DFT results

Ge2I2Te (P-3m1) / vdW-DF-cx / net magnetic moment μ: 0.00 μB per atom
Br3Cl7Cs10 (Cmmm) / PBE / net magnetic moment μ: 0.00 μB per atom
CsCl-type HfRh / r²SCAN / net magnetic moment μ: 0.00 μB per atom
NbI5 (niobium pentaiodide) (P-1) / r²SCAN+D4 / net magnetic moment μ: 0.00 μB per atom
EuGaO4P (P21/m) / r²SCAN (remark: the magnetic order is undecided) / net magnetic moment μ: 1.00 μB per atom
Ca2HgNi (Cmcm) / r²SCAN (remark: the magnetic order is undecided) / net magnetic moment μ: 0.00 μB per atom
Ag2GeK2Se4 (Fddd) / r²SCAN+rVV10 / net magnetic moment μ: 0.00 μB per atom
O15Sr5Ta4 (P-3c1) / r²SCAN / net magnetic moment μ: 0.00 μB per atom
Ra2AcNbO6 (P21) / HSE06 / net magnetic moment μ: 0.00 μB per atom
SrHgTeS (Cmc21) / vdW-DF-cx / net magnetic moment μ: 0.00 μB per atom
CrMnBe4 (F-43m) / r²SCAN / net magnetic moment μ: 0.14 μB per atom
Fe2IrNi (I4/mmm) / r²SCAN / net magnetic moment μ: 0.00 μB per atom
LiNaO6Os2 (Pc) / r²SCAN / net magnetic moment μ: 0.00 μB per atom
Li2CoO3 (Fddd) / r²SCAN+U / net magnetic moment μ: 0.00 μB per atom
Al3Co2Li5 (P4/mmm) / PBE / net magnetic moment μ: 0.03 μB per atom
Cs2O5Te2 (Amm2) / r²SCAN / net magnetic moment μ: 0.00 μB per atom
B5CuSe4 (I-4) / r²SCAN / net magnetic moment μ: 0.00 μB per atom
Li3MnNi3O8 (C2/m) / r²SCAN+U / net magnetic moment μ: 0.27 μB per atom
CuInSe4Y2 (Cmcm) / r²SCAN+rVV10 / net magnetic moment μ: 0.00 μB per atom
L21 InMnPd2 / r²SCAN / net magnetic moment μ: 1.11 μB per atom
BiTi (P63/mmc) / r²SCAN / net magnetic moment μ: 0.00 μB per atom
NaFeAs (sodium iron arsenide) (P4/nmm) / r²SCAN / net magnetic moment μ: 0.00 μB per atom
Be2Hf (Fd-3m) / r²SCAN / net magnetic moment μ: 0.34 μB per atom
B2GeMgO6 (C2/c) / r²SCAN / net magnetic moment μ: 0.00 μB per atom
Cl3Na4PZn (P4/nmm) / r²SCAN+rVV10 / net magnetic moment μ: 0.00 μB per atom
MoC (R3m) / r²SCAN / net magnetic moment μ: 0.00 μB per atom
Ag2S (C2/c) / r²SCAN+D4 / net magnetic moment μ: 0.00 μB per atom
LiTbTe2 (I41/amd) / r²SCAN+rVV10 (remark: 4f moments left out) / net magnetic moment μ: 0.00 μB per atom
MnO4Rb3 (I-42m) / PBE / net magnetic moment μ: 0.00 μB per atom
Fe2IrP (I-4) / r²SCAN / net magnetic moment μ: 1.37 μB per atom
As2SnY (R-3m) / r²SCAN+rVV10 / net magnetic moment μ: 0.00 μB per atom
NiCr2O7 (nickel dichromate) (C2) / r²SCAN+U / net magnetic moment μ: 0.00 μB per atom